compound  symmetry  case  theory  CBM depth below vacuum [eV]
SrLaBi2S6  P21/c  (010) surface, ending in S over S (out of BiS), Bi (out of BiS) and S, from the bulk band edges  HSE06 hybrid DFT  3.85
HfGeO4 (hafnium germanate)  P-421m  (1 0 0) surface, 11.6 Å slab  TASK  2.99
Sr(VO)2(PO4)2  Fdd2  (010) surface, ending in V over 2 O, from the bulk band edges  HSE06 hybrid DFT  5.57
BaFeF4 (0 1 0) surface  Cmc21  top layer F, then F and Ba, from the bulk band edges  HSE06 hybrid DFT  1.35
orthorhombic cesium calcium iodide (0 1 0) surface  -  top layer I, then Ca, from the bulk band edges  HSE06 hybrid DFT  1.67
normal spinel magnesium gallate (1 1 0) surface  -  top layer a half-occupied layer of O, then a half-occupied layer of Ga, a half-occupied layer of O and MgGaO2, from the bulk band edges  r2SCAN meta-GGA  3.47
LaCuS2  P3m1  (11-20) surface, 8.1 Å film  HSE06 hybrid DFT  2.04
Ba2ZnO3 (0 1 0) surface  C2/c  top layer 2 Ba, then 2 O, from the bulk band edges  r2SCAN meta-GGA  -0.65
MnPSe3  R-3  (01-12) surface, ending in P over 2 Se, from the bulk band edges  r2SCAN+rVV10  4.20
Mg2P2Se6 (0 0 1) surface  C2/m  top layer 3 Se, then P, from the bulk band edges  r2SCAN+rVV10  3.91
half-Heusler ZrPdGe (1 1 0) surface  -  8.6 Å slab  HSE06 hybrid DFT  3.64
La3AlO6 (1 3 0) surface  Cmc21  top layer O, then La, from the bulk band edges  r2SCAN meta-GGA  0.16